First-principles data

Calculations on crystalline WN on amorphous Al2O3 with 2 O/nm² between them with r2SCAN with HSE06 band edges (remark: a learned potential made the glass; doubtful) yield a hole barrier of 3.74 eV. Calculations on GeOF2 (Pnna) with r2SCAN+rVV10 yield a distance to the next valence band of 0.00 eV.